monoclinic Ag2 Al2 Ga1 (P2/m) by DFT-PBEsol → lowest optical phonon frequency at Γ (imaginary shown as negative) -47.10 1/cm
rhombohedral Mg4 Se2 Sn1 Te3 (R3m) by BEEF-vdW → lowest optical phonon frequency at Γ (imaginary shown as negative) 44.04 1/cm
hexagonal In1 Pt5 (P-62m), -1.6% (0001) biaxial strain by PET-OMat-S (machine-learned potential) → lowest optical phonon frequency at Γ (imaginary shown as negative) 33.09 1/cm
chalcopyrite copper aluminium disulphide (I-42d), +3% (110) biaxial strain by DFT-PBEsol → lowest optical phonon frequency at Γ (imaginary shown as negative) 79.99 1/cm